Simulation summary

Task: estimate the r2SCAN meta-GGA result for the (101) surface of ZnGa2GeN4 (space group I-42m) (ending in half a plane of Zn over N).
Answer: filled surface states above valence top 0.99 eV, empty surface states below conduction bottom 0.28 eV and tensile surface stress averaged over directions -0.7 N/m

Q: What does r2SCAN meta-GGA give for the (10-14) surface of Ba4Nb2O9 (space group P63/m) (ending in 3 O over NbO2)?
A: The filled surface states above valence top is 0.27 eV, the empty surface states below conduction bottom is 1.01 eV and the tensile surface stress averaged over directions is 0.6 N/m.

Task: estimate the r2SCAN meta-GGA result for a (2 0 1̄)-oriented surface of monoclinic Al₄GeO₈ (space group C2/m, #12) (O termination above Al).
Answer: filled surface states above valence top 0.95 eV and tensile surface stress averaged over directions 1.4 N/m

Task: estimate the r2SCAN meta-GGA result for a (1 0 0)-oriented surface of orthorhombic BaY₂CuO₅ (space group Pnma, #62) (YO₂ termination above BaO).
Answer: filled surface states above valence top 0.46 eV and tensile surface stress averaged over directions 0.0 N/m